Simulation summary

Within DFT (r2SCAN), tetragonal KNiCoSe₂ (I4̄m2, tetragonal) is found to have a formation energy of -0.62 eV/atom.
LaPtAs (P63/mmc) was studied in DFT (r2SCAN), where its formation energy equals -1.47 eV/atom.
Within DFT (r2SCAN), BaAgCuS2 (I-4m2) is found to have a formation energy of -1.02 eV/atom.
PbO (P4/nmm) was studied in DFT (r2SCAN), where its formation energy equals -1.25 eV/atom. In experiments on it, the formation enthalpy is -218.99 kJ/mol (red, 298 K).
cubic LiMgPtSn (F4̄3m, cubic) was studied in DFT (r2SCAN), where its formation energy equals -0.71 eV/atom.
Within DFT (r2SCAN), tetragonal SrMg₂CrN₄ (I4̄2m, tetragonal) is found to have a formation energy of -0.88 eV/atom.
orthorhombic ScTi₂N₂ (Immm, orthorhombic) was studied in DFT (r2SCAN), where its formation energy equals -1.70 eV/atom.
Within DFT (r2SCAN), monoclinic Cu₂PS₃ (C2/m, monoclinic) is found to have a formation energy of -0.28 eV/atom.
Within DFT (r2SCAN), hexagonal HfZrTi₄ (P6/mmm, hexagonal) is found to have a formation energy of 0.03 eV/atom.
Within DFT-PBEsol, HgCdS2 (P3m1) is found to have a formation energy of -0.40 eV/atom.
Within r²SCAN+rVV10, tetragonal HfTiCu (P4/nmm, tetragonal) is found to have a formation energy of -0.12 eV/atom.
Within DFT (r2SCAN), tetragonal Ca₂LaAlO₅ (P4mm, tetragonal) is found to have a formation energy of -3.40 eV/atom.